Calculated properties

| compound | space group | case | method | remark | barrier to splitting gaseous O2 in RPBE [eV] |
|---|---|---|---|---|---|
| NdAg6Zn6 | Immm | (010) slab | RPBE | on the NdAg2Zn2 side of (010), with the saddle 2.27 eV below the gas | 0.00 |